DFT results

hexagonal O9Sc2Se3 in #176
functional: r2SCAN meta-GGA
ab-plane hole mass: 5.2 m0
hole effective mass along [001]: 20 m0

orthorhombic Cl2F2Pu in #65
functional: r2SCAN+rVV10
hole effective mass along the b axis: 9.4 m0
hole effective mass along [001]: 16 m0
mh* (∥ a): 21 m0

rhombohedral Cl6CsNa2Tl in #146
functional: r2SCAN+rVV10
ab-plane hole mass: 3.8 m0

Sb2XeF12 in P21
functional: r2SCAN+rVV10
hole effective mass along the b axis: 28 m0

Ca3SnSe4 in P4/mmm
functional: r2SCAN+rVV10
ab-plane hole mass: 0.069 m0

Tl2Te3 in C2/c
functional: r2SCAN+rVV10
hole effective mass at 3° from [10−1]: 0.18 m0
m* of holes at 23° from the normal to (001): 0.80 m0
hole effective mass along the b axis: 0.81 m0

tetragonal IrO6Sc2 in #136
functional: r2SCAN meta-GGA
ab-plane hole mass: 1.2 m0
hole effective mass along [001]: 2.9 m0

SrCaTeSe in R3m
functional: r2SCAN+rVV10
ab-plane hole mass: 0.56 m0
hole effective mass along [001]: 1.0 m0

orthorhombic As2Cs8Se in #71
functional: r2SCAN+rVV10
hole effective mass along the b axis: 0.99 m0
mh* (∥ a): 1.4 m0
hole effective mass along [001]: 5.4 m0

monoclinic LaMo4O16Rb5 in #10
functional: r2SCAN meta-GGA
mh* (∥ a): 5.9 m0
hole effective mass along the b axis: 13 m0

rhombohedral Be2CsF8Sc in #148
functional: r2SCAN meta-GGA
ab-plane hole mass: 24 m0

monoclinic K2S6TiU in #8
functional: r2SCAN meta-GGA
hole effective mass along the b axis: 0.42 m0
mh* (∥ a): 0.55 m0
hole effective mass perpendicular to the ab plane: 15 m0